Calculated properties

## cubic antiperovskite Mn3AgN(111), outermost layer a half layer of N, subsurface Mn3Ag
r²SCAN results
work function: 4.47 eV

## Fe7Ni5 (C2/m, #12)
r²SCAN results
shear modulus: 39 GPa
Young's modulus: 110 GPa

## InVO(PO4) (P-1, #2), at 300 kelvin
r2SCAN+U results
lattice thermal conductivity: 5.5 W/(m K)
isotopically pure lattice thermal conductivity: 5.5 W/(m K)
lattice thermal conductivity in 100 nm grains: 3.5 W/(m K)
lattice thermal diffusivity: 2.2 mm²/s
isochoric heat capacity: 2.45 MJ/(m³ K)
heat capacity weighted anharmonic linewidth percent of frequency: 1.7

## tetragonal yttrium niobate, valence-band holes
HSE06 with spin–orbit coupling results
highest power factor over relaxation time (300 K): 24 ×10¹⁰ W/(m K² s)
highest power factor over relaxation time (600 K): 38 ×10¹⁰ W/(m K² s)
highest power factor over relaxation time (900 K): 40 ×10¹⁰ W/(m K² s)

## KBaCrS4 (P21/m)
r2SCAN+rVV10 results
states at the Fermi level per eV per atom of its element (Ba 5d): 0.087
states at the Fermi level per eV per atom of its element (Cr 3d): 1.17
states at the Fermi level per eV per atom of its element (S 3p): 0.28

## K2Ti2Sn2O7 (P-3m1, #164)
r²SCAN results
electrons per atom (filled shells, K 3p): 6.0
band centre from the valence band top (filled shells, K 3p): -12.84 eV
electrons per atom (filled shells, Ti 3d): 2.1
band centre from the valence band top (filled shells, Ti 3d): -3.84 eV
electrons per atom (filled shells, Sn 5s): 1.5
band centre from the valence band top (filled shells, Sn 5s): -4.24 eV

## Ti2WMoC4(11-20) (R3m, #160), thickness t = 4.6 Å
HSE results
density of states within about 0.2 eV of the Fermi level: 0.291 states/eV per atom

## Pd6Sn2Sb (P-62m, #189)
r²SCAN results
permittivity at 633 nm (ε1): -5.1
permittivity at 633 nm (ε2): 20

## CaZn2N2 (P-3m1, #164)
r2SCAN+rVV10 results
formation energy: -0.60 eV/atom

## AlF3(11-20) on top of NiAl(110)
r2SCAN+rVV10 results
remark: an idealized interface; this method failed its lab check
inverse interface capacitance with frozen ions: 0.9 m²/F
added equivalent oxide thickness with frozen ions: 0.3 Å

## In2SrF4 (I4/mmm)
vdW-DF2 results
bulk modulus: 18 GPa

## amorphous W59Mo33Ta8
r²SCAN results
remark: a learned potential made the glass; some cells are partly ordered; this method failed its lab check
total thermal conductivity at 300 K: 6.46 W/(m K)
electronic thermal conductivity at 300 K: 5.86 W/(m K)
vibrational thermal conductivity at 300 K: 0.60 W/(m K)

## amorphous SiLiLaBOx (Si:Li:La:B = 45:29:17:9)
r²SCAN results
remark: a learned potential made the glass
static dielectric constant: 8.198

## In4Sn2Bi (R-3m)
r²SCAN results
states at Fermi level with spin-orbit coupling: 0.46 per eV per atom

## CdZn3Se2Te2 (R3m, #160), uniaxial [11-20] strain of +2.25%
N12 results
lowest optical phonon at the zone centre (negative if imaginary): 28.14 cm⁻¹

## Au2Cu3 (Immm), (110) surface, 8.6 Å film
HSE results
remark: doubtful: it includes the strain energy of another functional's geometry
surface energy: 1.08 J/m2
experiment: Cu0.6Au0.4 (alloy): mean surface energy = 0.93 J/m² (1123 K)

## Rb4CuCd3F12 (I4/mmm, #139)
r2SCAN+U results
electrons per atom (filled shells, F 2p): 5.8
band centre from the valence band top (filled shells, F 2p): -2.88 eV

## Y2Pt3GaSn4 (P-4m2)
r²SCAN results
mean Bader charge (Y): 1.77 e
mean Bader charge (Pt): -1.53 e
mean Bader charge (Ga): 0.05 e
mean Bader charge (Sn): 0.25 e

## La9In2Al (P4/mmm, #123)
r²SCAN results
resistivity times mean free path along worst axis: 16.4 ×10⁻¹⁶ Ω m²
spin polarisation of current: -1 %

## In3Ta3O6(BO3)2 (P-62m, #189)
r²SCAN results
largest electrons' part of the Pockels coefficient: 0.15 pm/V

## YPt9In2 (P4/mmm, #123)
r²SCAN results
resistivity times mean free path along worst axis: 16.4 ×10⁻¹⁶ Ω m²

## SrTb2O4 (Pnma, #62), at 600 kelvin
r²SCAN results
frequency below which heat is carried in 100 nm grains (50%): 68 cm-1
frequency below which heat is carried in 100 nm grains (90%): 165 cm-1

## Rb2CdPu3O12 (P1, #1)
r²SCAN results
hole mass (at 16° from the normal to the bc plane): 11 m_e
hole mass (along [01−1]): 31 m_e

## PdLi4 (Immm, #71)
HSE results
density of states within about 0.2 eV of the Fermi level: 0.271 states/eV per atom